Calculated properties

compound  space group  method  result
AlCN2  P63/mmc  PBEsol  cell volume 71.21 Å³; number of atoms in the cell 8; volume per atom 8.901 Å³
ThNiGe  P63mc  PBE  cell volume (6 atoms) 121.1 Å³
Cs2Zn3Cd5P2As4  Fmm2, No. 42  SevenNet-l3i5 (machine-learned potential)  cell volume (64 atoms) 1691 Å³; volume per atom 26.42 Å³
wolfram (W)  Pm-3n, No. 223  LDA  cell volume 124.7 Å³; number of atoms in the cell 8